Calculated properties

Calculations on B2 CoTi in Pm-3m with EAM (force field) yield a conventional cell volume (2 atoms) of 28.36 Å³ and a volume per atom of 14.18 Å³.
With r²SCAN, we obtain for Mo10NbTaW4 in P4/mmm a unit cell volume of 254.8 Å³ and a number of formula units Z of 1.
With PET-OMat-S (machine-learned potential), we obtain for Al5IrNi2Rh2 in R3m a conventional cell volume (hexagonal axes, Z = 3) of 391.8 Å³ and a volume per atom of 13.06 Å³.
With PBEsol, we obtain for O4Pb3Sr in Pm-3m a unit cell volume of 137.7 Å³ and a number of formula units Z of 1.
With r²SCAN, we obtain for BiRhSb in P21/c a cell volume (Z = 4) of 282.1 Å³.
Calculations on NiTe4Ti in P2/m with r²SCAN+rVV10 yield a unit cell volume of 146.3 Å³ and a number of atoms in the cell of 6.
With r²SCAN+U, we obtain for K4AgCu3F12 in I4/mmm a unit cell volume (40 atoms) of 558.4 Å³.
With SevenNet-0 (machine-learned potential), we obtain for PbS2Sn in R3m a unit cell volume (hexagonal axes, Z = 3) of 326.9 Å³.